Within r2SCAN, ScTiAs [I4/mmm, no. 139] is found to have a volume of the unit cell of 214.7 Å³ and a number of formula units Z of 4.